SrTa$_2$O$_6$ in C2/m
functional: DFT (PBEsol)
cell volume: 263.4 Å³
number of formula units Z: 2

WC-type MoC
functional: DFT (PBE)
conventional cell volume (Z = 1): 20.78 Å³

NiPtPdAu in Cm
functional: DFT (PBE)
volume of the unit cell (Z = 4): 242.0 Å³

Sn2SSe3 in Pm
functional: PBE+D3(BJ)
volume of the conventional unit cell (6 atoms): 148.9 Å³